We ran DFT (r2SCAN) on AlPO4 in Cmmm and found that its total magnetic moment is 0.00 μB per formula unit.
When Pb2ScNbO6 in Cm is calculated with r2SCAN+rVV10, the total magnetic moment is 0.00 μB per formula unit.
When Ag24RhSb7O32 in P1 is calculated with DFT (r2SCAN) (remark: the magnetic order is undecided), the total magnetic moment is 2.00 μB per formula unit.
When Bi2InO4F in P2/m is calculated with DFT (r2SCAN), the total magnetic moment is 0.00 μB per formula unit.